{"formula": "ordered Cs₀.₅Rb₀.₅FeCl₄", "sg": "#12", "xc": "r2SCAN+U+rVV10", "me* (DOS) [mₑ]": 16, "Nc at 300 K [per cm³]": 1.7e+21, "ΔE to next CB (same spin) [eV]": 0.00, "effective hole mass [mₑ]": 3.6, "valence-band density-of-states effective mass [mₑ]": 4.0, "Nv at 300 K [per cm³]": 2e+20}